Calculations on PdMnSb₄ [No. 10] with r²SCAN yield a ΔE_hull of 29 meV per atom, a cohesion energy of 3.14 eV atom⁻¹, a density of states at the Fermi energy of 0.35 per eV per atom, a bare electronic specific heat coefficient γ of 4.98 mJ/(mol K²), a crystal density of 7.45 g/cm^3 and a formation energy with SOC of -0.220 eV atom⁻¹.

Calculations on AlFeU [No. 38] with r²SCAN yield a ΔE_hull of 117 meV per atom, a cohesion energy of 4.68 eV atom⁻¹, a density of states at the Fermi energy of 1.12 per eV per atom, a bare electronic specific heat coefficient γ of 7.92 mJ/(mol K²), a crystal density of 10.24 g/cm^3 and a formation energy with SOC of -0.135 eV atom⁻¹. In the lab, AlFeU (P-62m) shows a formation enthalpy of -74.1 kJ/mol (high-temperature calorimetry).

With r2SCAN+rVV10, we obtain for Sr2PtCu [R3m] a ΔE_hull of 36 meV per atom, a cohesion energy of 4.01 eV atom⁻¹, a density of states at the Fermi energy of 0.72 per eV per atom, a bare electronic specific heat coefficient γ of 6.80 mJ/(mol K²), a crystal density of 5.73 g/cm^3 and a formation energy with SOC of -0.450 eV atom⁻¹.

With r²SCAN, we obtain for GaCo₂Mg [No. 123] a ΔE_hull of 165 meV per atom, a cohesion energy of 3.49 eV atom⁻¹, a density of states at the Fermi energy of 0.49 per eV per atom, a bare electronic specific heat coefficient γ of 4.64 mJ/(mol K²) and a crystal density of 6.86 g/cm^3.

Calculations on Al₂Ag₃La [No. 191] with r²SCAN yield a ΔE_hull of 85 meV per atom, a cohesion energy of 3.56 eV atom⁻¹, a density of states at the Fermi energy of 0.51 per eV per atom, a bare electronic specific heat coefficient γ of 7.14 mJ/(mol K²) and a crystal density of 7.07 g/cm^3.

With r2SCAN+rVV10, we obtain for CuBa₂Te₂F₂ [No. 115] a ΔE_hull of 33 meV per atom, a cohesion energy of 4.61 eV atom⁻¹, a density of states at the Fermi energy of 0.54 per eV per atom, a bare electronic specific heat coefficient γ of 8.89 mJ/(mol K²), a crystal density of 6.01 g/cm^3 and a formation energy with SOC of -2.424 eV atom⁻¹.

Calculations on Ag₂LaSi₂ [No. 139] with r²SCAN yield a ΔE_hull of 0.0 meV per atom, a cohesion energy of 4.29 eV atom⁻¹, a density of states at the Fermi energy of 0.25 per eV per atom, a bare electronic specific heat coefficient γ of 2.90 mJ/(mol K²) and a crystal density of 6.90 g/cm^3.

With r²SCAN, we obtain for Re₄YB₄ [No. 137] a ΔE_hull of 238 meV per atom, a cohesion energy of 6.78 eV atom⁻¹, a density of states at the Fermi energy of 0.62 per eV per atom, a bare electronic specific heat coefficient γ of 13.14 mJ/(mol K²), a crystal density of 13.34 g/cm^3 and a formation energy with SOC of -0.200 eV atom⁻¹.

Calculations on Al₅Zr₂Si [No. 55] with r²SCAN yield a ΔE_hull of 93 meV per atom, a cohesion energy of 4.68 eV atom⁻¹, a density of states at the Fermi energy of 0.51 per eV per atom, a bare electronic specific heat coefficient γ of 9.52 mJ/(mol K²) and a crystal density of 4.27 g/cm^3.

With r²SCAN, we obtain for Ru₄MnTi₅ [No. 123] a ΔE_hull of 5 meV per atom, a cohesion energy of 5.88 eV atom⁻¹, a density of states at the Fermi energy of 0.33 per eV per atom, a bare electronic specific heat coefficient γ of 7.8 mJ/(mol K²) and a crystal density of 8.14 g/cm^3.

With r²SCAN, we obtain for SnIrRuZr [No. 119] a ΔE_hull of 93 meV per atom, a cohesion energy of 6.23 eV atom⁻¹, a density of states at the Fermi energy of 0.25 per eV per atom, a bare electronic specific heat coefficient γ of 2.36 mJ/(mol K²), a crystal density of 12.32 g/cm^3 and a formation energy with SOC of -0.620 eV atom⁻¹.

Calculations on Zn₂Pd₉Sc [No. 123] with r²SCAN yield a ΔE_hull of 46 meV per atom, a cohesion energy of 4.15 eV atom⁻¹, a density of states at the Fermi energy of 0.96 per eV per atom, a bare electronic specific heat coefficient γ of 27.0 mJ/(mol K²) and a crystal density of 10.5 g/cm^3.